orthorhombic intermetallic BaNb2Ni (Cmce, orthorhombic); r2SCAN meta-GGA; volume 29.0 Å³/atom
La3InO3 (C2/m); r2SCAN meta-GGA; states at the Fermi level 0.16 per eV per atom
trigonal strontium indium titanium oxide (Sr3InTi2O9) (P-3m1, trigonal); r2SCAN meta-GGA; interband ε2 (3 eV) 0.05; interband ε2 (5 eV) 4.8
Rh2PtAl4 (R-3m); DFT (PBEsol); calculated band gap 0.00 eV
orthorhombic KNaAsSe3 (Cmcm, orthorhombic); r²SCAN+rVV10; band centre from the Fermi level (filled shells, Se 4p) -2.10 eV
tetragonal intermetallic ZrTa4Nb5(100) (P4/mmm, tetragonal), terminated by 5 Nb, with ZrTa4 beneath; r2SCAN meta-GGA; work function 3.62 eV
SnSe (100) [Pnma]/SrIn2P2 (10-10) [P6_3/mmc] stack; r²SCAN+rVV10; work of separation 0.433 J/m²; shortest distance across 2.83 Å; interface dipole 0.253 eV
Y2PtSi (P21/m); r2SCAN meta-GGA; shortest distance between two atoms 2.668 Å